DFT results

- Sn3WS6Se2 [P3m1]: rVV10 unit cell volume 280.0 Å³, number of formula units Z 1, volume per atom 23.33 Å³
- magnesium zinc sulfide Mg3ZnS4 [P-43m]: PBEsol cell volume 173.4 Å³, number of atoms in the cell 8
- Hf-Zr-Bi compound HfZrBi [Pnma]: PBEsol unit cell volume 274.0 Å³, number of formula units Z 4
- carobbiite (KF): LDA cell volume 137.6 Å³, number of atoms in the cell 8, volume per atom 17.20 Å³
- AlTa2CS2 [P63/mmc]: r²SCAN+rVV10 volume of the unit cell (12 atoms) 174.5 Å³
- strontium cadmium phosphide Sr2CdP2 [Ibam]: PET-OMat-S (machine-learned potential) volume of the unit cell 553.6 Å³, number of formula units Z 4
- Li-Sc-Sn compound LiScSn [P4/nmm]: r²SCAN unit cell volume (6 atoms) 128.1 Å³
- PuO(OH) [P21/m]: r²SCAN+U unit cell volume (Z = 2) 100.4 Å³, volume per atom 12.55 Å³
- cobalt nickel hydride Co3NiH2 [P-3m1]: r²SCAN+rVV10 cell volume V (12 atoms) 92.76 Å³, volume per atom 7.730 Å³
- magnesium ruthenium fluoride MgRuF6 [R-3]: r²SCAN cell volume (hexagonal axes, Z = 3) 300.5 Å³
- C20H14BrClN2O2 [P-1]: r²SCAN+rVV10 unit cell volume (80 atoms) 849.6 Å³
- Mg-Pt-Cu-In compound MgPtCuIn [F-43m]: HSE06 cell volume V 262.3 Å³, number of atoms in the cell 16, volume per atom 16.39 Å³